Computed values

Ga–In–Sn–O glass (18.3 at.% Ga, 10.7 at.% In, 9.2 at.% Sn and 61.8 at.% O) | r2SCAN+rVV10 (remark: a learned potential made the glass; this method failed its lab check; its conductivities tend to be low) | harmonic (Allen-Feldman) thermal conductivity at 600 K: 0.959 W/(m K)
BiSb7Te12 in No. 12 | r2SCAN+SOC (remark: The undoped crystal's own electrons and holes change the coefficient by 10 μV/K or more up to 10¹⁸ per cm³ at 300 K, up to 10¹⁹ at 600 K and up to 10²⁰ at 900 K, and the second set's often at heavier doping and lower temperature too. Those values hang on the gap, and on giving electrons and holes the same relaxation time. r2SCAN usually makes a gap too narrow. In the DFT code and without spin-orbit coupling, HSE06 gives these bands a gap of 0.48 eV) | undoped electrical conductivity over relaxation time along the best-conducting direction at 300 K: 0.31 ×10¹⁸ per Ω m s | undoped electrical conductivity over relaxation time along the best-conducting direction at 600 K: 3.1 ×10¹⁸ per Ω m s | undoped electrical conductivity over relaxation time along the best-conducting direction at 900 K: 7.7 ×10¹⁸ per Ω m s | undoped σ/τ along the second-best conducting axis at 300 K: 0.30 ×10¹⁸ per Ω m s | undoped σ/τ along the second-best conducting axis at 600 K: 3.0 ×10¹⁸ per Ω m s | undoped σ/τ along the second-best conducting axis at 900 K: 7.6 ×10¹⁸ per Ω m s